DFT results

| Crystal | Space group | Functional | Result |
|---|---|---|---|
| CaHfO3 | R3c | r2SCANh | conventional cell volume (hexagonal axes) 388.5 Å³; number of formula units Z 6; volume per atom 12.95 Å³ |
| RbLiHfF6 | P312 | LAK | volume of the unit cell 149.4 Å³; number of formula units Z 1; volume per atom 16.60 Å³ |
| CaCH | C2/m | r2SCAN+rVV10 | volume of the unit cell 173.9 Å³; number of atoms in the cell 12 |
| Zn2SeS | P-4m2 | LDA | unit cell volume 80.86 Å³; number of formula units Z 1 |
| LiGaAlSnSb | R3m | r2SCAN+rVV10 | cell volume V (hexagonal axes) 365.6 Å³; number of formula units Z 3 |
| AgAsO2 | C2 | r2SCAN | unit cell volume (Z = 4) 266.2 Å³ |
| Rb4Au2HCl | P2/m | PBEsol | unit cell volume (8 atoms) 286.0 Å³; volume per atom 35.75 Å³ |
| Li2TiF6 | P-31m | MS0 | volume of the unit cell 90.04 Å³; number of atoms in the cell 9 |